First-principles data

C15H17IO3 in No. 2 / HSE / calculated min. direct gap 4.19 eV / calculated Eg (with SOC) 4.16 eV / calculated minimum direct band gap with spin-orbit coupling 4.18 eV
Y3CmZr4O14 in No. 166 / HSE / calculated min. direct gap 4.19 eV / calculated Eg (with SOC) 3.54 eV